Formula & Theory & Remark & Refractive index at 1550 nm \\
\hline
amorphous S-Ge (16 at.% Ge, balance S) & r²SCAN with HSE06's shift & a learned potential made the glass & 2.046 \\
amorphous Se-Ge-In (28 at.% Ge and 18 at.% In, balance Se) & r²SCAN with HSE06's shift & a learned potential made the glass & 3.468 \\
amorphous Se-As-S-Ge (22 at.% As, 22 at.% S and 5 at.% Ge, balance Se) & r²SCAN with HSE06's shift & a learned potential made the glass & 2.546 \\
amorphous Se-Ga-Te (27 at.% Ga and 27 at.% Te, balance Se) & r²SCAN with HSE06's shift & a learned potential made the glass & 3.164 \\